Calculated properties

La2Pd6AuB (C2/m); r2SCAN meta-GGA; elastic constant C44 29.4 GPa; elastic constant C55 25.8 GPa; elastic constant C66 46.6 GPa; elastic constant C15 22.2 GPa; elastic constant C25 -22.1 GPa; elastic constant C35 15.1 GPa
TaVGe4 (C2/m); r2SCAN meta-GGA; elastic constant C46 -1.9 GPa
ZnMn2GeO6 (R3); r²SCAN+U; elastic constant C15 1.1 GPa
C18H18Eu2N2O22 (P-1); r²SCAN+rVV10; elastic constant C44 15.9 GPa; elastic constant C55 16.8 GPa; elastic constant C66 17.5 GPa; elastic constant C14 -4.0 GPa; elastic constant C15 -4.6 GPa; elastic constant C16 -1.3 GPa
Sc4NTe3 (Cmmm); r2SCAN meta-GGA; elastic constant C44 51.4 GPa; elastic constant C55 62.6 GPa; elastic constant C66 46.1 GPa
KNdP4O12 (P21); r2SCAN meta-GGA; elastic constant C46 -3.2 GPa
LaAg4Al (Cmmm); r2SCAN meta-GGA; elastic constant C44 32.1 GPa; elastic constant C55 37.7 GPa; elastic constant C66 31.0 GPa
Zr4FeCo (I422); r2SCAN meta-GGA; elastic constant C11 151 GPa; elastic constant C12 120 GPa; elastic constant C13 67.2 GPa; elastic constant C33 184 GPa; elastic constant C44 30.2 GPa; elastic constant C66 37.0 GPa